- ordered Hf1.5Ti0.5Pd (P4mm, tetragonal): DFT (r2SCAN) hull distance 11 meV per atom, cohesive energy per atom 5.82 eV atom⁻¹, total DOS at the Fermi energy 0.59 per eV per atom, bare electronic specific heat coefficient γ 4.14 mJ/(mol K²), volumetric mass density 11.95 g/cm³, ΔH_f (incl. SOC) -0.490 eV atom⁻¹